First-principles data

Compound; Symmetry; Functional; Plasma frequency ωp [eV]; r.m.s. Fermi speed [×10⁵ m/s]; ρ·λ [×10⁻¹⁶ Ω m²]; Minimum plasma frequency [eV]; Plasma frequency along the direction where it is highest [eV]; ρ × λ (best axis) [×10⁻¹⁶ Ω m²]
F₈FePd₂; C2/m, monoclinic; r²SCAN+U; 1.87; 3.98; 56.3; 0.12; 3.23; 18.8
LaCoRuB2; I-4m2; DFT-r2SCAN; 2.78; 4.25; 28.4; 2.68; 2.83; 27.3
ScTiCu4Ga2; P4/mmm; DFT-r2SCAN; 4.24; 6.24; 17.5; 4.17; 4.37; 17.3
CuSe₄SrTh; P2₁/m, monoclinic; r²SCAN+rVV10; 3.04; 10.6; 56.1; 0.08; 5.27; 18.7